GGA-PBEsol predicts that BaBi2O4 (Cmcm) has a volume of the conventional unit cell of 478.2 Å³ and a number of formula units Z of 4.